Compound & Symmetry & Case & Functional & Remark & Result \\
\hline
La2Ni3Sb4 & P-4m2 & - & DFT-r2SCAN & - & D$_{calc}$ 7.72 g/cm^3 \\
YbOBr & P4/nmm & at 300 K & r²SCAN+rVV10 & - & phonon thermal conductivity 5.9 W/(m K); k$_L$ (no isotope scattering) 6.0 W/(m K); κ$_{ph}$ with boundary scattering for 100 nm grains 4.7 W/(m K); thermal diffusivity due to phonons 3.2 mm²/s; C$_V$ 1.86 MJ/(m³ K); heat-capacity-weighted phonon–phonon linewidth in per cent of frequency 1.7 \\
Ge2SeTe & Cm & -1.5% biaxial strain in the (001) plane & DFT-HSE06 & - & calculated lowest direct band-gap energy E$_{dir}$ 0.892 eV; strain energy E$_s$ 2.283 meV/atom; average in-plane normal stress (+ tensile, − compressive) -0.931 GPa \\
Hf$_4$NiC$_2$ & Cmcm & - & DFT-r2SCAN & - & absorptive part ε$_2$ of the interband dielectric function averaged from 800 to 2500 nm 30 \\
bcc Li(110)/cubic YB$_6$(110) interface, fit 3 & - & - & r²SCAN+rVV10 & - & ideal work of separation 2.56 J/m²; shortest nearest-neighbor distance across the interface 2.19 angstrom; V$_{CPD}$ -2.28 eV \\
monoclinic ZrO2 & P21/c & Al on Zr's site next to Sc on Zr's site & DFT-HSE06 & the host may rearrange around Al_Zr–Sc_Zr(0); shallow levels aren't counted & most positive stable charge state 0 e \\
MnAu2Zn3 & Cmmm & - & DFT-r2SCAN & - & Mn 3d projected DOS at the Fermi level (states/eV per Mn atom) 0.45; Au 5d projected DOS at the Fermi level (states/eV per Au atom) 0.053; Zn 3d projected DOS at the Fermi level (states/eV per Zn atom) 0.005 \\
CH$_6$N$_4$O$_4$ & P2$_1$/c & at 2 GPa & PBEsol+D3 & doubtful & hole effective mass (harmonic mean over directions) 1.825 m_e \\
CoU$_2$S$_5$ & C2/c & - & DFT-r2SCAN & - & magnetic moment per atom 0.62 Bohr magnetons per atom \\
Mo$_2$B–4H-SiC(000-1) interface & - & - & DFT-r2SCAN & - & specific interface energy γ$_i$ 2.40 J/m² \\
4H-tin(IV) sulfide & - & O$_{\mathrm{S}}$ center, site 2b at 1/3 2/3 0.38 & r²SCAN+rVV10 with HSE06 band edges & - & trap level E$_t$ − E$_v$ (+/0) 0.11 eV; trap depth E$_c$ − E$_t$ (+/0) 2.04 eV \\
Cs2B6H6 & Fm-3m & - & DFT-r2SCAN & - & G-modulus 5 GPa; E 14 GPa \\
P-4m2 InGaP2(100) [zincblende (110)] on R3m BaTiO3(11-20) & - & - & r²SCAN+rVV10 & - & ideal work of separation 1.18 J/m²; shortest nearest-neighbor distance across the interface 2.21 angstrom; dipole-induced potential shift at the interface 1.68 eV \\
WMo$_5$N$_6$ & R32 & - & DFT-HSE06 & - & electronic DOS in a window of about ±0.4 eV centered on the Fermi energy 0.459 states/eV per atom \\
YZr$_2$Pb & Cmcm & - & DFT-r2SCAN & - & ε′(633 nm) 4.3; ε$_2$ at 633 nm 20 \\
alpha-TeO2 & P41212 & N on O's site, in the growth that favours it most & r²SCAN with HSE06 band edges & - & formation energy (E$_F$ = E$_g$/2) 3.01 eV \\
SrMg$_{30}$CrO$_{32}$ & P4/mmm & - & r²SCAN+U & - & magnetic moment per atom 0.06 Bohr magnetons per atom \\
LuBeCrO$_4$ & Pnma & - & DFT-HSE06 & - & calculated minimum vertical gap between the valence and conduction bands 5.04 eV; calculated band gap in the presence of spin-orbit coupling 5.02 eV \\
Hf$_4$MoPd$_3$ & P4/mmm & - & DFT-r2SCAN & - & ε$_2$^inter(0.5 eV) 88; ε$_2$^inter(0.75 eV) 45; ε$_2$^inter(1 eV) 25; ε$_2$^inter(1.25 eV) 20; ε$_2$^inter(1.5 eV) 18; ε$_2$^inter(2 eV) 17 \\
Mg$_2$LaS$_3$ & P-3m1 & - & PET-OMat-S (machine-learned potential) & - & atomic volume 20.4 Å³/atom \\
Sr2PdSe & R-3m & - & DFT-PBEsol & doubtful & static dielectric constant ε$_0$ 18.3 \\
La2Cu3Ga4Sn & P-4m2 & - & DFT-r2SCAN & - & Sn 5p projected DOS at the Fermi level (states/eV per Sn atom) 0.17 \\
KNa$_2$SbF$_6$ & R3 & - & DFT-r2SCAN & - & conduction-band density-of-states effective mass 1.1 m_e; effective conduction band density of states (300 K) 3e+19 per cm³; energy separation to the next conduction band 1.04 eV; m$_h$* 7.9 m_e; hole DOS mass m$_{dh}$ 20 m_e; N$_v$ at 300 K 2.2e+21 per cm³ \\
Ca$_3$Ni$_4$As$_4$ & Immm & - & DFT-r2SCAN & - & magnetic moment per atom 0.00 Bohr magnetons per atom \\